Li2Mg5Ti3O5N3F2 [P4/mmm] was studied in DFT-r2SCAN, where its crystal density equals 3.97 g/cc, its formation energy with respect to competing phases equals 47 meV/atom, its energy of cohesion equals 5.46 eV per atom and its N(E_F) equals 0.12 per eV per atom.
The (12-1) facet of euclase (BeAlSiO4(OH)) (outermost layer Be (out of BeO3), subsurface 2 O, BeH, 3 O (out of BeO3) and O, from the bulk band edges) was studied in DFT-r2SCAN, where its surface ionization energy equals 7.84 eV.
Within SevenNet-l3i5 (machine-learned potential), Sn4Si5Ge [Imm2] is found to have a G_H of 25.80 GPa, a Young's modulus E in the Hill approximation of 67.60 GPa, a maximum zone-centre vibrational frequency of the computational cell of 426.9 cm^-1, an alloy formation enthalpy from the Imm2 parent compounds Sn2Si3 and Sn2Ge3 of 2.833 meV/atom, a Poisson's ratio (Voigt–Reuss–Hill average) of 0.310 and an empirically estimated Vickers hardness of 3.895 GPa.
Within r2SCAN+U, strontium manganese titanium oxide (Sr2MnTiO6) [P4/mmm] is found to have an effective mass of electrons of 0.41 m_e.
Within DFT-r2SCAN, intermetallic HfTiAu6 [Pmm2] is found to have a shear modulus G of 52.6 GPa, an E-modulus of 143 GPa, a Poisson's coefficient ν of 0.36, a crystal density of 16.7 g/cc, a modulus of hydrostatic compression of 164 GPa and a universal anisotropy factor A_U of 0.38.
Within SCAN+rVV10, BaYAlO4 [I4mm] is found to have an effective mass of electrons of 0.55 m_e.
manganese cobalt germanide (MnCoGe) [P4/nmm] was studied in DFT-r2SCAN, where its ⟨ε_2^inter⟩ (800–2500 nm) equals 29.
sodium uranium neptunium sulfide (Na3UNp2S6) [C2/m] was studied in DFT-r2SCAN, where its conduction-band effective mass along a equals 0.38 m_e, its effective mass of electrons along the crystallographic b axis equals 0.80 m_e and its m_e* (⊥ ab) equals 0.84 m_e.